Computed values

* Sn2SiSe6 (space group R-3, no. 148): rVV10 unit cell volume (hexagonal axes, 27 atoms) 686.7 Å³
* Cu2HgGeS2Te2 (space group C2, no. 5): PET-OMat-S (machine-learned potential) cell volume V 394.3 Å³, number of atoms in the cell 16, volume per atom 24.64 Å³
* In5P4As (space group I-4m2): r2SCAN volume of the unit cell 525.4 Å³, number of formula units Z 2
* Mo2Se (space group P-3m1): rev-vdW-DF2 unit cell volume 148.4 Å³, number of formula units Z 3, volume per atom 16.49 Å³
* InGa2As3 (space group Cm, no. 8): LDA conventional cell volume (24 atoms) 582.2 Å³
* TiAs (space group Fm-3m): PBE unit cell volume 140.1 Å³, number of formula units Z 4, volume per atom 17.52 Å³
* LiSbS (space group P4/nmm, no. 129): r2SCAN+rVV10 unit cell volume (Z = 2) 136.0 Å³, volume per atom 22.66 Å³
* Mg2PtAl (space group P6_3/mmc, no. 194): r2SCAN unit cell volume 141.6 Å³, number of atoms in the cell 8